DFT results

We ran r2SCAN+rVV10 on K4IBr2Cl (Imma) and found that its energy separation between the two highest valence bands is 0.09 eV.

We ran r²SCAN on K2(N3)Br (P4/mbm) and found that its energy separation between the two highest valence bands is 0.47 eV.

We ran r²SCAN on Na3ScRh2O6 (C2/m) and found that its energy separation between the two highest valence bands is 0.02 eV.

When ZrPm2Cs2Se6 (C2/m) is calculated with r2SCAN+rVV10, the energy separation between the two highest valence bands is 0.00 eV.

We ran r²SCAN on ordered Cd0.5Zn0.5O (Cm) and found that its energy separation between the two highest valence bands is 0.16 eV.

We ran r2SCAN+rVV10 on B18H16S2 (P2_1/c) and found that its energy separation between the two highest valence bands is 0.00 eV.

We ran r²SCAN on SrC2 (C2/m) and found that its energy separation between the two highest valence bands is 0.05 eV.

We ran r2SCAN+rVV10 on C34H20F4O2 (P-1) and found that its energy separation between the two highest valence bands is 1.85 eV.

When RbCaYBr6 (P-31c) is calculated with r2SCAN+rVV10, the energy separation between the two highest valence bands is 0.00 eV.

When HgTlRbCl4 (P2_1/m) is calculated with r2SCAN+rVV10, the energy separation between the two highest valence bands is 0.00 eV.

When Sm2TbYN4 (P2/m) is calculated with r²SCAN, the energy separation between the two highest valence bands is 0.00 eV.

When GaLiRb2As2 (Ibam) is calculated with r2SCAN+rVV10, the energy separation between the two highest valence bands is 0.10 eV.

When Nd2TeS2 (P-3m1) is calculated with r2SCAN+rVV10, the energy separation between the two highest valence bands is 0.26 eV.

We ran r2SCAN+rVV10 on Zr6BeK3Cl15 (C2/c) and found that its energy separation between the two highest valence bands is 0.06 eV.

We ran r2SCAN+rVV10 on Tl2AgCaCl5 (Cmc21) and found that its energy separation between the two highest valence bands is 0.00 eV.

When MnMg3H7 (P6_3/mmc) is calculated with r²SCAN, the energy separation between the two highest valence bands is 0.00 eV.

When Tl3Na2Br5 (C2/m) is calculated with r2SCAN+rVV10, the energy separation between the two highest valence bands is 0.22 eV.